In experiments on YN (Fm-3m), the heat capacity is 39.3 J/(mol K) (298 K) and the standard entropy is 37.67 J/(mol K) (298 K). PET-OMAD-S (machine-learned potential) gives rock-salt YN [Fm-3m] a coefficient of linear expansion at 300 K averaged over the three principal axes of 9.231 ppm/K, a Grüneisen coefficient at a temperature of 300 K of 1.831, a molar heat capacity at constant pressure and 300 K of 42.16 J/(mol K) and an entropy at 298.15 K of 42.86 J/(mol K).

PBEsol+DMFT at 600 K with a fixed double counting gives monoclinic NiV₂Se₄ (nickel vanadium selenide) [#12] (double counting: fixed, kelvin: 600) a DMFT magnetic-ion character of the band-edge states (lesser of the two edge values, 0 if there is no gap or a broad band defines it) of 0.0 % and an electronic heat capacity coefficient by DMFT of 53.2 mJ/(mol K²).

GGA-PBEsol predicts that cubic Ga₄SbP₃ [#215] has a coefficient of linear expansion at 300 K averaged over the three principal axes of 5.642 ppm/K, a Grüneisen coefficient at a temperature of 300 K of 0.736, a molar heat capacity at constant pressure and 300 K of 180.48 J/(mol K) and an entropy at 298.15 K of 236.72 J/(mol K).

PBEsol, harmonic, at constant volume predicts that hexagonal RbCdSb (rubidium cadmium antimonide) [#194] (element: Rb) has a vibrational heat capacity at 298 K from PBEsol harmonic phonon calculations of 73.5 J/(mol K).

In the lab, FeF3 (R-3c) shows a standard entropy of 98.4 J/(mol K) (298 K) and a heat capacity of 91.002 J/(mol K) (298.15 K). harmonic phonons (r2SCAN+U, with PBEsol+U's Born charges) gives rhombohedral FeF3 [R-3c] a first phononic bandgap edge ratio f_upper/f_lower from r2SCAN+U (1 when there is no gap) of 1.13, a zero-point energy (r2SCAN+U) of 54.7 meV/atom, a S_vib (298 K, r2SCAN+U) of 90.4 J/(mol K) and a vibrational heat capacity Cv at 298 K from r2SCAN+U harmonic phonons of 82.4 J/(mol K).

PBEsol, harmonic predicts that NaCl-type tin arsenide (SnAs) has a maximum lattice vibrational frequency at the PBEsol level of 163 cm-1, a PBEsol frequency of the most unstable phonon mode (negative, or 0 if no mode is unstable) of 0 cm-1, a lowest zone-centre optic phonon wavenumber calculated with PBEsol (negative when imaginary) of 97 cm-1, a vibrational heat capacity at 298 K from PBEsol harmonic phonon calculations of 48.6 J/(mol K), a normalized first moment of the Sn partial phonon DOS (PBEsol) of 95 cm-1 and a PBEsol rms displacement of Sn along one axis at 298 K of 0.101 Å.

PBEsol, quasi-harmonic to first order, at constant pressure, with the electrons' part, if any predicts that tetragonal Yb₂AlSi₂ (ytterbium aluminum silicide) [#127] has a constant-pressure heat capacity at 300 K calculated with PBEsol of 121.0 J/(mol K).

self-consistent phonons (a learned potential corrected by r2SCAN, on DFT's structure as the potential relaxed it when warm) predicts that orthorhombic CaLaO₂I [#63] (temperature: 300) has a SCPH lattice vibrational free energy at 300 K (r2SCAN-corrected machine-learned force field) of -8.7 meV/atom and a S_vib (300 K, SCPH, r2SCAN-corrected MLIP) of 156.5 J/(mol K).